{"formula": "8H-ZnS", "sg": "P6₃mc, hexagonal", "case": "In substituting for Zn (InZn), Wyckoff position 2b at (1/3, 2/3, 0.75), growth conditions that minimize the defect formation energy", "xc": "r2SCAN with HSE06 band edges", "remark": "further charges may be stable", "E_form (EF at midgap) [eV]": 0.18}
{"formula": "In₂Se₃", "sg": "Cc, monoclinic", "case": "Se antisite on the In site (SeIn), 4a position (0.03, 0.26, 0.5), optimal growth conditions for forming this defect", "xc": "r2SCAN+rVV10 with HSE06 band edges", "remark": "further charges may be stable", "E_form (EF at midgap) [eV]": 1.14}